Ag2YZn3 (space group P6/mmm, hexagonal)
functional: r2SCAN
absorption of a small sphere in water (400 to 700 nm): 25 μm²/μm³
absorption of a small sphere in water (700 to 1350 nm): 4.7 μm²/μm³

PtSr2Zn (space group Amm2, orthorhombic)
functional: PBEsol
formation energy: -0.54 eV/atom

B2Co5GaV2 (space group P4/mbm, tetragonal)
functional: r2SCAN
magnetisation: 0.49 T
spin polarisation at Fermi level: 80 %

MnTiO4 (space group I41md)
functional: SCAN
computed band gap: 1.34 eV

AgCuF8Pd2 (space group P-1, triclinic)
functional: r2SCAN
net magnetic moment: 0.17 μB/atom

La3Sc2Sn3 (space group P63/mcm)
functional: r2SCAN
states at the Fermi level: 0.57 per eV per atom

As2LaPd2Y (space group P-3m1, trigonal)
functional: r2SCAN
shear modulus: 42.5 GPa
Young's modulus: 112 GPa
Poisson ratio: 0.32
density: 7.71 g/cm³
hydrostatic bulk modulus: 101 GPa
universal anisotropy index: 0.49

amorphous O-Ta (28.6 at.% Ta, balance O), aluminum interstitial defect, mean over sites, Fermi level at the valence band's top, against fcc Al
functional: r2SCAN
remark: the same calculation in HSE06 failed its lab check; a learned potential made the glass
formation energy (charge +3): -10.20 eV
formation energy (charge +2): -6.76 eV
formation energy (charge +1): -3.46 eV